First-principles data

ZrSnS2Se2 (#156), +2% uniaxial deformation along [1-100] | PBE+D3(BJ) (remark: doubtful) | electron band mass 0.43 m₀
Mg4InNbO8 (#82) | DFT (PBE) | electron band mass 0.42 m₀
Ba2ZnN2 (#139) | DFT (PBEsol) (remark: doubtful) | electron band mass 0.87 m₀
Cs2AgSbCl6 double perovskite, at 6 gigapascals | PW91 | electron band mass 0.35 m₀
TlInHfZrO6 (Cm) | DFT (PBEsol) | electron band mass 0.77 m₀
InCrO3 (#161) | r²SCAN+U | electron band mass 0.42 m₀
Cu2SiSe3 (#9) | DFT (r2SCAN) | electron band mass 0.15 m₀
Li4SeS (#166), superlattice, 1/1 stacking | revPBE | electron band mass 0.39 m₀
HgCd2S3 (#156) | DFT (PBEsol) | electron band mass 0.05 m₀
NaNbO3 (Amm2) | DFT (r2SCAN) | electron band mass 0.52 m₀
Tl2PtAs2S6 (P-3) | DFT (r2SCAN) | electron band mass 0.74 m₀
CuInGeSe4 (#82) | DFT (r2SCAN) | electron band mass 0.15 m₀
Ba5Au2O8 (I4/mmm) | DFT (r2SCAN) | electron band mass 0.60 m₀
Na3Ba3Bi2Sb (#189) | r²SCAN+rVV10 | electron band mass 0.37 m₀
BaCaTi2O6 (#123) | LAK | electron band mass 0.65 m₀
CsYTe2 (R-3m) | DFT (r2SCAN) | electron band mass 0.44 m₀
PtRhSe2I2 (#10) | r²SCAN+rVV10 | electron band mass 0.83 m₀
Ra2LuSbO6 (Fm-3m) | DFT (r2SCAN) | electron band mass 0.34 m₀
wurtzite CdS (P63mc) | DFT (r2SCAN) | electron band mass 0.17 m₀ [measured: electron mass 0.21 m_e (wurtzite, 300 K)]
AlScIn2N4 (#160) | vdW-DF-cx (remark: doubtful) | electron band mass 0.34 m₀
SnPbZrTiO6 (#44), (001) in-plane biaxial strain of +2.4% | optB88-vdW (remark: doubtful) | electron band mass 0.98 m₀
ZnTe, +3% [111] uniaxial strain, lateral dimensions fixed | DFT (PBE) | electron band mass 0.08 m₀ [measured: unstrained ZnTe (F-43m): electron mass 0.116 m_e (magneto-optical)]
GaAl2P2Sb (I-4m2), on the lattice of GaAl2P2As | DFT (PBEsol) | electron band mass 0.31 m₀
cubic double perovskite Pb2MgWO6 | DFT (LDA) | electron band mass 0.91 m₀